Cr₂SiO₄ (Fddd) was studied in r2SCAN+D3 (remark: D3 may have made this false; in its own antiferromagnetic order), where its total spin moment per formula unit equals 0.00 μB.

In₄SnTeBr₄ (I4/m) was studied in HSEsol, where its net moment per formula unit equals 0.00 μB.

Within r²SCAN, YMnNiP₂ (I4̄m2) is found to have a total spin moment of 0.00 μB per formula unit.

Within r²SCAN, Co₃Ni₇ (C2/m) is found to have a magnetic moment of 10.83 μB per formula unit.

Fe₇Sn (I4/mmm) was studied in AM05 (remark: another spin order may be lower), where its total magnetic moment equals 15.39 μB per formula unit.

Within r2SCAN+U, SrNiF6 (R-3m) is found to have a net moment per formula unit of 0.00 μB.

Within r²SCAN, FePt₄ (I4/m) is found to have a magnetic moment of 4.76 μB/formula unit.

TiRhAs (Pnma) was studied in r²SCAN, where its total magnetic moment equals 0.00 μB/formula unit.

SrPd (Pm3̄m) was studied in r2SCAN+rVV10, where its magnetic moment per formula unit equals 0.00 μB.

Within r2SCANh, Bi₈OsSb₃S₁₆Br₄ (P1̄) (remark: the magnetic order is undecided) is found to have a net moment per formula unit of 0.00 μB.

Within r2SCAN+rVV10, AuGe₄P₃ (P4̄3m) is found to have a magnetic moment of 0.00 μB per formula unit.

Within r2SCAN+D3, IrAsI (P3̄m1) is found to have a net magnetic moment per f.u. of 0.00 μ_B.

OsAsP (Pbca) was studied in r²SCAN, where its net magnetic moment equals 0.00 μB/formula unit.

Na₂PuSbSe₄ (P2/m) was studied in r2SCAN+rVV10, where its magnetic moment equals 5.00 μB/formula unit.

Within r²SCAN, MoBe₃B₂ (P6/mmm) is found to have a total spin moment of 0.00 μB per formula unit.

Within GGA-PBEsol, Cu2Sb-type Mn₂Sb is found to have a total spin moment per formula unit of 1.60 μB.